Formula & Symmetry & Functional & Remark & Result \\
\hline
CsCl-type ScCu & - & DFT (r2SCAN) & - & volume of the unit cell (2 atoms) 33.90 Å³; volume per atom 16.95 Å³ \\
CaZrO3 & R-3 & SevenNet-0 (machine-learned potential) & - & unit-cell volume (hexagonal axes, Z = 6) 422.7 Å³ \\
HfMnCoPt & Pmmm & DFT (LDA) & - & unit cell volume (Z = 1) 55.16 Å³ \\
Ca$_{3}$N$_{2}$ & R$\bar{3}$c & DFT-PBEsol & - & unit cell volume (hexagonal axes, Z = 6) 531.8 Å³ \\
Zr$_{7}$C$_{2}$ & P6$_{3}$/mmc & DFT (r2SCAN) & - & cell volume (Z = 2) 349.9 Å³ \\
MgTiPt$_{6}$ & P4/mmm & DFT (LDA) & - & volume of the unit cell (Z = 1) 115.9 Å³ \\
La6As5Te & C2/m & r2SCAN+rVV10 & - & cell volume V (24 atoms) 721.9 Å³ \\
W2Mo3 & I4/mmm & DFT-PBEsol & - & cell volume (10 atoms) 154.6 Å³; volume per atom 15.46 Å³ \\
Pb$_{2}$Sb$_{2}$Te$_{3}$ & R$\bar{3}$m & rev-vdW-DF2 & - & cell volume (hexagonal axes) 788.3 Å³; number of formula units Z 3; volume per atom 37.54 Å³ \\
LaTiO$_{3}$ & P3m1 & SevenNet-l3i5 (machine-learned potential) & - & conventional cell volume (Z = 1) 69.55 Å³; volume per atom 13.91 Å³ \\
RbVWBr$_{6}$ & P3m1 & r2SCAN+U+rVV10 & - & conventional cell volume (Z = 1) 299.7 Å³ \\
hexagonal close-packed La & - & DFT-PBEsol & - & unit cell volume (2 atoms) 68.82 Å³; volume per atom 34.41 Å³ \\
Nb$_{3}$CO$_{2}$ & Amm2 & DFT (r2SCAN) & - & cell volume V (12 atoms) 142.4 Å³; volume per atom 11.87 Å³ \\
Sr$_{2}$CuRhO$_{6}$ & I4/m & DFT (r2SCAN) & - & unit cell volume 239.2 Å³; number of formula units Z 2 \\
SbBO$_{3}$ & P2$_{1}$2$_{1}$2$_{1}$ & r2SCAN+rVV10 & - & unit cell volume (Z = 4) 258.2 Å³; volume per atom 12.91 Å³ \\
Cs$_{4}$MgAsP & R3m & r2SCANh & - & volume of the unit cell (hexagonal axes) 999.1 Å³; number of atoms in the cell 21 \\
GaInPSb & P3m1 & DFT-PBE & - & unit cell volume 112.7 Å³; number of atoms in the cell 4 \\
Fe$_{3}$CoB$_{4}$ & C222$_{1}$ & DFT-PBEsol & - & cell volume 248.2 Å³; number of formula units Z 4; volume per atom 7.756 Å³ \\
La$_{5}$CoAl$_{2}$ & Pbam & DFT (r2SCAN) & - & volume of the conventional unit cell (Z = 2) 478.9 Å³; volume per atom 29.93 Å³ \\
KLaTcO$_{4}$ & P4/nmm & DFT (r2SCAN) & - & conventional cell volume 205.9 Å³; number of atoms in the cell 14 \\
tetragonal γ-LiAlO$_{2}$ & - & PBE+D3 & - & unit-cell volume (Z = 4) 166.4 Å³ \\
FeSn$_{2}$ & Fmmm & DFT (r2SCAN) & - & unit-cell volume 461.8 Å³; number of formula units Z 8 \\
CuSbPCl & P3m1 & PET-MAD-S 1.6+D3(BJ) (machine-learned potential) & - & volume of the conventional unit cell 83.34 Å³; number of formula units Z 1 \\
ZrTi$_{5}$N$_{6}$ & P4/mmm & vdW-DF-cx & - & unit-cell volume (12 atoms) 118.8 Å³ \\
IrCo$_{2}$NiAl$_{4}$ & Pmmm & DFT (r2SCAN) & doubtful & unit-cell volume 96.46 Å³; number of formula units Z 1; volume per atom 12.06 Å³ \\
Sc$_{2}$InAl$_{3}$N$_{6}$ & Pm & DFT (r2SCAN) & - & unit cell volume (Z = 1) 120.5 Å³; volume per atom 10.04 Å³ \\
A15 Ti$_{3}$Ir & - & r2SCAN+SOC & - & volume of the unit cell (8 atoms) 124.5 Å³; volume per atom 15.57 Å³ \\
Mg5CdTe3Se3 & Pmm2 & PET-OMat-S (machine-learned potential) & - & unit cell volume 291.0 Å³; number of formula units Z 1 \\
CsPt$_{3}$In$_{4}$Ga & P6/mmm & r2SCAN+rVV10 & - & volume of the conventional unit cell 246.2 Å³; number of formula units Z 1 \\
BaMg$_{2}$Si$_{2}$O$_{7}$ & Cmcm & DFT (r2SCAN) & - & unit-cell volume (48 atoms) 673.9 Å³ \\
Li$_{2}$YScSeS$_{3}$ & Pm & DFT (r2SCAN) & - & unit cell volume 158.9 Å³; number of atoms in the cell 8 \\
Cr & Im-3m & DFT (r2SCAN) & - & unit-cell volume 22.42 Å³; number of atoms in the cell 2 \\